AlRu6ZrC2 (space group P4/mmm, no. 123) | DFT (r2SCAN) | magnetic moment: 0.00 μB/formula unit
YMnFeGe2 (space group I-4m2) | HISS (remark: other calculations of this phase find no net moment) | magnetic moment: 6.07 μB/formula unit
Pb2Cs2Te3 (space group C2/c, no. 15) | r2SCAN+rVV10 | magnetic moment: 0.00 μB/formula unit
Li2BN2 (space group Immm) | DFT (r2SCAN) | magnetic moment: 0.00 μB/formula unit
Ti3Al3Na4O12Cl (space group P-43n, no. 218) | DFT (r2SCAN) | magnetic moment: 0.00 μB/formula unit
LiKTe (space group P4/nmm, no. 129) | HSEsol | magnetic moment: 0.00 μB/formula unit
Co7Ir (space group Fm-3m, no. 225) | DFT (PBEsol) | magnetic moment: 12.24 μB/formula unit
CeVSe3 (space group Cmcm) | DFT (r2SCAN) | magnetic moment: 3.0 μB/formula unit